First-principles data

When monoclinic Cu₂SnTe₃ [Cc, No. 9] is calculated with MACE-MPA-0 (machine-learned potential), the volume of the conventional unit cell (24 atoms) is 706.6 Å³.
When orthorhombic calcium chloride [Pnnm, No. 58] is calculated with PBEsol, the unit-cell volume (Z = 2) is 163.9 Å³ and the volume per atom is 27.31 Å³.
We ran PBEsol on hexagonal iridium (Ir) [P6₃/mmc, No. 194] and found that its unit-cell volume (4 atoms) is 56.45 Å³.
We ran SevenNet-0 (machine-learned potential) on hexagonal Mn₂MoN [P-6m2, No. 187] and found that its volume of the unit cell is 45.11 Å³, its number of atoms in the cell is 4 and its volume per atom is 11.28 Å³.
We ran MACE-MPA-0+D3(BJ) (machine-learned potential) on orthorhombic HfZrO₃Se [Pmm2, No. 25] and found that its volume of the unit cell (Z = 1) is 96.33 Å³ and its volume per atom is 16.06 Å³.
When rhombohedral In₂AlGaO₆ [R3, No. 146] is calculated with r²SCAN, the unit cell volume (hexagonal axes) is 326.5 Å³ and the number of atoms in the cell is 30.
When triclinic Co₂NiPt₇Cu₆ [P1, No. 1] is calculated with PBEsol, the cell volume V (Z = 1) is 206.4 Å³.
We ran MACE-MPA-0 (machine-learned potential) on AlNi [P4/mmm] and found that its unit cell volume (Z = 1) is 24.00 Å³ and its volume per atom is 12.00 Å³.
We ran SevenNet-l3i5 (machine-learned potential) on Mg3ZrSn2O9 [P-3m1] and found that its volume of the unit cell (15 atoms) is 208.1 Å³ and its volume per atom is 13.88 Å³.
When CsRb2GaO3 [C2/m] is calculated with r²SCAN+rVV10, the cell volume V is 578.5 Å³, the number of atoms in the cell is 28 and the volume per atom is 20.66 Å³.
We ran PBEsol on tetragonal SrCaSn₂O₆ [I-42m, No. 121] and found that its unit cell volume is 258.1 Å³ and its number of formula units Z is 2.
We ran TPSS on tetragonal GaAlSb₂ [P-4m2, No. 115] and found that its volume of the conventional unit cell is 118.6 Å³ and its number of formula units Z is 1.
When cubic strontium zirconate is calculated with PBE, the unit cell volume is 73.29 Å³ and the number of formula units Z is 1.
When monoclinic LaN₂ [C2/c, No. 15] is calculated with r²SCAN, the cell volume (Z = 4) is 175.8 Å³.
We ran PET-OMat-S (machine-learned potential) on rhombohedral SrNiCuGa [R3m, No. 160] and found that its unit cell volume (hexagonal axes) is 245.0 Å³ and its number of formula units Z is 3.
We ran r²SCAN+rVV10 on trigonal TiNbTe₄ [P3m1, No. 156] and found that its unit cell volume (6 atoms) is 168.0 Å³.